First-principles data

| formula | space group | theory | cell volume (hexagonal axes, Z = 3) [Å³] | volume per atom [Å³] |
|---|---|---|---|---|
| LiMn2Cr3O8 | R3m | r²SCAN+U | 436.0 | 10.38 |